potassium thallium copper chloride (KTl$_2$CuCl$_5$) (I4cm) | r2SCAN+U+rVV10 | occupied Cu 3d band center relative to the valence band maximum: -3.69 eV | number of electrons in occupied 3p states per Cl atom: 5.5 | occupied Cl 3p band center relative to the valence band maximum: -2.22 eV
Rb3LiTl4Br8 (C2/m) | r2SCAN+rVV10 | occupied Br 4p band center relative to the valence band maximum: -1.46 eV
La5PdSe8 (I-4) | r2SCAN+rVV10 | occupied Se 4p band center relative to the valence band maximum: -2.57 eV
gallium bismuth arsenide (Ga$_8$BiAs$_7$) (F$\bar{4}$3m) | DFT (r2SCAN) | occupied Bi 6p band center relative to the valence band maximum: -2.55 eV | number of electrons in occupied 4s states per As atom: 1.4 | occupied As 4s band center relative to the valence band maximum: -11.28 eV | number of electrons in occupied 4p states per As atom: 3.6 | occupied As 4p band center relative to the valence band maximum: -3.35 eV
YTeCl (Pmmn) | r2SCAN+rVV10 | occupied Cl 3p band center relative to the valence band maximum: -4.10 eV
Br$_5$Cs$_2$HfI (I4mm) | r2SCAN+rVV10 | occupied Br 4p band center relative to the valence band maximum: -1.88 eV
Br$_4$ClTl$_5$ (Immm) | r2SCAN+rVV10 | occupied Cl 3p band center relative to the valence band maximum: -2.40 eV
At$_2$Cl$_2$Cs$_2$Pb (I4/mmm) | r2SCAN+rVV10 | occupied At 6p band center relative to the valence band maximum: -0.86 eV | number of electrons in occupied 3p states per Cl atom: 5.6 | occupied Cl 3p band center relative to the valence band maximum: -2.86 eV
Ba$_2$GeSb$_2$ (P2$_1$/c) | r2SCAN+rVV10 | occupied Sb 5s band center relative to the valence band maximum: -8.56 eV | number of electrons in occupied 5p states per Sb atom: 4.3 | occupied Sb 5p band center relative to the valence band maximum: -1.67 eV
Br$_5$GaH$_2$ (P1) | r2SCAN+rVV10 | occupied Br 4p band center relative to the valence band maximum: -1.61 eV
Br$_7$RbSb$_2$ (P$\bar{1}$) | r2SCAN+rVV10 | occupied Br 4p band center relative to the valence band maximum: -1.82 eV
barium silver hafnium selenide (Ba$_2$Ag$_2$HfSe$_5$) (C2/m) | r2SCAN+rVV10 | occupied Se 4p band center relative to the valence band maximum: -2.60 eV
strontium gallium arsenide (Sr$_3$GaAs$_3$) (Cmce) | r2SCAN+rVV10 | occupied As 4p band center relative to the valence band maximum: -1.55 eV
bismuth cadmium indium chloride (BiCdInCl$_6$) (P$\bar{3}$1c) | r2SCAN+rVV10 | occupied In 5s band center relative to the valence band maximum: -1.80 eV | number of electrons in occupied 5p states per In atom: 0.7 | number of electrons in occupied 3p states per Cl atom: 5.5 | occupied Cl 3p band center relative to the valence band maximum: -2.85 eV
CdNa$_2$S$_2$Se$_2$Sn (C2) | r2SCAN+rVV10 | occupied Se 4p band center relative to the valence band maximum: -1.52 eV | number of electrons in occupied 3p states per S atom: 4.9 | occupied S 3p band center relative to the valence band maximum: -1.89 eV
cesium lutetium iron selenide (CsLuFeSe$_3$) (P2$_1$/m) | r2SCAN+rVV10 | occupied Fe 3d band center relative to the valence band maximum: -3.39 eV | number of electrons in occupied 4p states per Se atom: 4.8 | occupied Se 4p band center relative to the valence band maximum: -2.70 eV
Ag2MnSiS4 (I-42m) | DFT (r2SCAN) | occupied S 3p band center relative to the valence band maximum: -3.27 eV
cesium silver niobium sulfide (Cs$_2$AgNbS$_4$) (Fddd) | r2SCAN+rVV10 | occupied S 3p band center relative to the valence band maximum: -2.16 eV
BrCl$_4$GaMn (C2/m) | r2SCAN+U+rVV10 | occupied Br 4p band center relative to the valence band maximum: -1.32 eV | number of electrons in occupied 3p states per Cl atom: 5.4 | occupied Cl 3p band center relative to the valence band maximum: -2.44 eV
cesium gadolinium silver telluride (CsGd$_2$Ag$_3$Te$_5$) (Cmcm) | r2SCAN+rVV10 | occupied Gd 4f band center relative to the valence band maximum: -5.59 eV | number of electrons in occupied 5s states per Te atom: 1.7 | occupied Te 5s band center relative to the valence band maximum: -11.04 eV | number of electrons in occupied 5p states per Te atom: 4.7 | occupied Te 5p band center relative to the valence band maximum: -2.42 eV
Cu$_2$HgSe$_4$Si (Pmn2$_1$) | DFT (r2SCAN) | occupied Se 4p band center relative to the valence band maximum: -3.78 eV
rubidium magnesium indium bromide (Rb$_2$Mg$_2$InBr$_7$) (I4/mmm) | r2SCAN+rVV10 | occupied Br 4p band center relative to the valence band maximum: -1.49 eV
BrCl$_6$K$_2$U (P1) | r2SCAN+U | occupied Br 4p band center relative to the valence band maximum: -0.25 eV | number of electrons in occupied 3p states per Cl atom: 5.3 | occupied Cl 3p band center relative to the valence band maximum: -2.90 eV
AsCl$_2$Rb$_5$S$_4$ (Amm2) | r2SCAN+rVV10 | occupied S 3p band center relative to the valence band maximum: -1.31 eV | number of electrons in occupied 3p states per Cl atom: 5.8 | occupied Cl 3p band center relative to the valence band maximum: -2.21 eV
Ba$_2$GeS$_2$Te$_2$ (P2$_1$/m) | r2SCAN+rVV10 | occupied Te 5s band center relative to the valence band maximum: -10.27 eV | number of electrons in occupied 5p states per Te atom: 4.8 | occupied Te 5p band center relative to the valence band maximum: -1.60 eV | number of electrons in occupied 3p states per S atom: 5.0 | occupied S 3p band center relative to the valence band maximum: -2.52 eV
rubidium protactinium sulfide (Rb$_2$Pa$_2$S$_5$) (Cmce) | r2SCAN+rVV10 | occupied S 3p band center relative to the valence band maximum: -3.72 eV
sodium silver lead bromide (NaAgPb$_2$Br$_6$) (R3) | r2SCAN+rVV10 | occupied Br 4p band center relative to the valence band maximum: -1.94 eV
thallium rhenium sulfide (Tl$_2$Re$_3$S$_6$) (C2/c) | DFT (r2SCAN) | occupied S 3p band center relative to the valence band maximum: -3.48 eV
Hg2Sb3Br (C2/c) | r2SCAN+rVV10 | occupied Br 4p band center relative to the valence band maximum: -1.93 eV
sodium thallium silver iodide (Na$_3$Tl$_4$AgI$_8$) (R$\bar{3}$m) | r2SCAN+rVV10 | occupied I 5p band center relative to the valence band maximum: -1.84 eV
sodium silver protactinium bromide (Na$_2$AgPaBr$_8$) (P2/m) | r2SCAN+rVV10 | occupied Br 4p band center relative to the valence band maximum: -2.48 eV
CeK$_2$S$_6$Sb$_2$ (C2/m) | r2SCAN+rVV10 | occupied Sb 5s band center relative to the valence band maximum: -7.81 eV | number of electrons in occupied 5p states per Sb atom: 2.2 | number of electrons in occupied 3p states per S atom: 4.7 | occupied S 3p band center relative to the valence band maximum: -2.39 eV